DFT results

formula	space group	functional	unit cell volume (Z = 1) [Å³]
Hf11Nb5N16	P-6m2	r2SCAN	362.2